Simulation summary

## BaNi2P2 (Fddd)
DFT-r2SCAN results
V/N: 18.1 Å^3/atom

## Sc8GeP3Te4 (R-3m)
DFT-r2SCAN results
ω_p: 3.35 eV
r.m.s. Fermi speed: 4.92 ×10⁵ m/s
interconnect figure of merit ρλ: 22.2 ×10⁻¹⁶ Ω m²
minimum plasma energy ħω_p: 2.16 eV
max. plasma freq.: 3.81 eV
ρ × λ (best axis): 17.4 ×10⁻¹⁶ Ω m²

## Bi4B6O15 (C2/c, no. 15)
r2SCAN shifted to the HSE06 gap results
photon energy at which the direct absorption coefficient reaches 1 μm⁻¹: 4.77 eV
calculated absorption threshold measured from the band-gap energy: 0.15 eV
photon energy at which the direct absorption coefficient reaches 10 μm⁻¹: 4.96 eV
direct contribution to the absorption coefficient at 589 nm: 0.00 per μm
ideal solar conversion efficiency of a 0.5 micron thick PV cell without phonon-assisted absorption: 0.0 %

## CuMnAs(100)/AgCu2PS4(010) interface
r2SCAN+rVV10 results
remark: this method failed a lab check: work of separation
ideal work of separation: 1.27 J/m2

## Cu2InGaTe4 (I-42m, no. 121), copper vacancy hopping, ion charge: 1, path: the easiest
r2SCAN+rVV10 on a learned potential's paths results
barrier height for migration: 1.04 eV

## LiMnIrH6 (F-43m)
DFT-r2SCAN results
electron DOS effective mass: 1.3 m₀
effective density of states for electrons at T = 300 K: 3.6e+19 cm^-3
gap to the next-higher conduction band in the same spin channel: 0.00 eV
effective hole mass: 3.5 m₀
hole DOS mass m_dh: 9.8 m₀
effective density of states in the valence band at 300 K: 7.7e+20 cm^-3

## Tm5Si2Sb2 (Cmce, no. 64)
DFT-r2SCAN results
real permittivity ε′ at 633 nm: 7.3
imaginary dielectric function ε_2(633 nm): 17

## Cs2CaCd2Se4 (C2/m, no. 12)
r2SCAN+rVV10 results
electron effective mass m*: 0.26 m₀